{"formula": "orthorhombic LaCu6Au6", "sg": "Immm", "xc": "r2SCAN", "distance to the convex hull [meV per atom]": 21, "cohesive energy per atom [eV/atom]": 3.94, "DOS at the Fermi level [per eV per atom]": 0.31, "γ_band [mJ/(mol K²)]": 9.5, "density [g/cm^3]": 13.56, "formation energy E_f calculated with spin–orbit coupling (SOC) [eV/atom]": -0.265}
{"formula": "Y4Ge3", "sg": "I-43d", "xc": "r2SCAN", "distance to the convex hull [meV per atom]": 0.0, "cohesive energy per atom [eV/atom]": 5.03, "DOS at the Fermi level [per eV per atom]": 0.05, "γ_band [mJ/(mol K²)]": 0.91, "density [g/cm^3]": 5.50}
{"formula": "hexagonal NbNiCu", "sg": "P6/mmm", "xc": "r2SCAN", "distance to the convex hull [meV per atom]": 66, "cohesive energy per atom [eV/atom]": 5.07, "DOS at the Fermi level [per eV per atom]": 0.80, "γ_band [mJ/(mol K²)]": 5.67, "density [g/cm^3]": 9.05}
{"formula": "tetragonal MnNi9Al2", "sg": "P4/mmm", "xc": "r2SCAN", "distance to the convex hull [meV per atom]": 8, "cohesive energy per atom [eV/atom]": 4.70, "DOS at the Fermi level [per eV per atom]": 0.56, "γ_band [mJ/(mol K²)]": 15.8, "density [g/cm^3]": 7.99}